{"formula": "In9GaSn2", "sg": "Pmmm", "xc": "DFT-PBEsol", "unit cell volume [Å³]": 301.2, "number of atoms in the cell": 12}
{"formula": "Cu3Au2Sn", "sg": "C2/m", "xc": "r²SCAN+SOC", "volume of the conventional unit cell [Å³]": 185.9, "number of formula units Z": 2}
{"formula": "Mg4TeSeS2", "sg": "Cm", "xc": "SevenNet-l3i5 (machine-learned potential)", "unit cell volume [Å³]": 425.3, "number of formula units Z": 2, "volume per atom [Å³]": 26.58}
{"formula": "TiTa2Mo5", "sg": "I4/mmm", "xc": "DFT-r2SCAN", "unit cell volume [Å³]": 258.9, "number of formula units Z": 2}
{"formula": "Tl5Ag3(P2S6)2", "sg": "C2/c", "xc": "r²SCAN+rVV10", "unit-cell volume [Å³]": 2294, "number of formula units Z": 4}
{"formula": "ZnCrO4", "sg": "Cmcm", "xc": "DFT-r2SCAN", "unit cell volume [Å³]": 286.1, "number of atoms in the cell": 24, "volume per atom [Å³]": 11.92}
{"formula": "VAl", "sg": "Cm", "xc": "DFT-r2SCAN", "unit cell volume (Z = 6) [Å³]": 169.6, "volume per atom [Å³]": 14.14}
{"formula": "C28H22O2S4", "sg": "P21/c", "xc": "r²SCAN+D3(BJ)", "volume of the unit cell [Å³]": 1182, "number of atoms in the cell": 112}